Simulation summary

AgCr₂O₈Y (space group I4̄, tetragonal) | r2SCAN (remark: without LO-TO splitting) | top optical phonon: 907 cm-1
BC₂Hg₂ (space group I4/mmm, tetragonal) | HSE12 (remark: without LO-TO splitting) | top optical phonon: 1449 cm-1
Mg₂S₂Sc₂Se₃ (space group P3̄m1, trigonal) | r2SCAN+D3(BJ) (remark: without LO-TO splitting) | top optical phonon: 474 cm-1
Ti2NiH2 (space group I4/mmm) | PBEsol (remark: without LO-TO splitting) | top optical phonon: 1286 cm-1